| Crystal | Space group | Theory | Remark | Result |
|---|---|---|---|---|
| Mg2Zn3SeS4 | I-4m2 | HSE06 | - | unit cell volume 433.4 Å³; number of formula units Z 2 |
| La3Ni8Sn4 | P6_3mc | PBE | - | unit cell volume 544.8 Å³; number of atoms in the cell 30 |
| TiV2O6 | I4/mmm | r²SCAN+U | - | unit cell volume (18 atoms) 161.1 Å³ |
| CaIn2 | P6_3/mmc | LDA | - | unit cell volume 150.0 Å³; number of atoms in the cell 6; volume per atom 25.01 Å³ |
| InTeI | P-1 | rVV10 | - | unit cell volume (6 atoms) 236.2 Å³ |
| HfTiMoN3 | P3m1 | PET-OMAD-S (machine-learned potential) | - | unit cell volume (Z = 1) 61.47 Å³ |
| VAl | Cmmm | r²SCAN+SOC | - | unit cell volume 56.13 Å³; number of formula units Z 2 |
| Sn3Ge5Te8 | Cm | PBEsol | - | unit cell volume 888.5 Å³; number of formula units Z 2; volume per atom 27.77 Å³ |
| Hf2WTaO8 | Cmmm | LDA | - | unit cell volume (Z = 2) 281.6 Å³ |
| MgZrCu4 | F-43m | MS-PBEl | - | unit cell volume (24 atoms) 344.0 Å³ |
| Mo4Rh3Pt | Cmm2 | optB86b-vdW | - | unit cell volume (Z = 2) 234.1 Å³ |
| Ca2Lu2O5 | C2/m | r2SCAN | - | unit cell volume 484.9 Å³; number of formula units Z 4; volume per atom 13.47 Å³ |
| TiSnPtS6 | R3 | SevenNet-0+D3(BJ) (machine-learned potential) | doubtful: it relaxed to a cell whose proportions differ from the given one's by over 8% | unit cell volume (hexagonal axes, 27 atoms) 513.3 Å³ |
| FeMn2Pd2Ni3 | P2/m | r²SCAN+rVV10 | not the ground state | unit cell volume (8 atoms) 102.4 Å³; volume per atom 12.80 Å³ |
| ScCr2B6 | P6/mmm | r2SCAN | - | unit cell volume 152.6 Å³; number of atoms in the cell 18; volume per atom 8.477 Å³ |
| Zr2IrZn | P2_1/m | r2SCAN | - | unit cell volume (8 atoms) 149.9 Å³; volume per atom 18.74 Å³ |
| Zn5SeS4 | I-4m2 | HSE06 | - | unit cell volume (20 atoms) 411.8 Å³ |
| Pb2CN2BrCl | Cm | PBEsol | - | unit cell volume (Z = 2) 305.2 Å³ |
| Sr2Cu | I4/mcm | PBEsol | - | unit cell volume (12 atoms) 402.5 Å³ |
| TaRuC2 | P-6 | PBEsol | - | unit cell volume 132.3 Å³; number of formula units Z 3 |
| RbPbSb | Pnma | r²SCAN+rVV10 | - | unit cell volume 461.4 Å³; number of atoms in the cell 12 |
| SrAuSe2 | C2/m | MACE-MPA-0 (machine-learned potential) | - | unit cell volume (Z = 4) 453.3 Å³ |
| Sc4CP2 | R-3m | r2SCAN | - | unit cell volume (hexagonal axes, 21 atoms) 390.8 Å³ |
| nitratine (sodium nitrate) | R-3c | RPBE | - | unit cell volume (hexagonal axes) 431.5 Å³; number of atoms in the cell 30 |
| Cu4Si2Se5S | Cm | r2SCAN | - | unit cell volume (24 atoms) 482.2 Å³ |
| Ga3BN4 | P-43m | PBEsol | - | unit cell volume (Z = 1) 78.08 Å³; volume per atom 9.760 Å³ |
| GaAlAsBi | R3m | LDA | - | unit cell volume (hexagonal axes, Z = 3) 317.4 Å³ |
| MnPt2Pd6 | C2/m | r2SCAN | not the ground state | unit cell volume 269.1 Å³; number of atoms in the cell 18 |
| Mn3Ni9Ga4 | Pm-3m | r2SCAN | - | unit cell volume (16 atoms) 188.5 Å³ |
| IrCo | R-3m | SevenNet-0 (machine-learned potential) | - | unit cell volume (hexagonal axes, 6 atoms) 76.19 Å³ |
| ZrSiO4 | I41/amd | rigid-ion Morse (force field) | - | unit cell volume 262.0 Å³; number of formula units Z 4 |
| MoSi2-type Au2Al | - | optPBE-vdW | - | unit cell volume 102.5 Å³; number of formula units Z 2 |